Computed values

| Formula | Symmetry | Case | Functional | Remark | Result |
|---|---|---|---|---|---|
| BaGeTeO6 | P-6c2, No. 188 | Ge_Te | r²SCAN with HSE06 band edges | further charges may be stable | unpaired electron number in the q = +1 state 1; unpaired electron number in the q = -1 state 1; unpaired electron number in the q = -2 state 0.00 |
| TmTe | I41md, No. 109 | - | r2SCAN | - | formation enthalpy -1.42 eV/atom |